Computed values

According to DFT (r2SCAN), Nb2CS MAX phase has a D_calc of 6.91 g/cm^3, an energy relative to competing phases of 16 meV per atom, an atomization energy per atom of 6.78 eV/atom and a DOS at EF of 0.44 per eV per atom.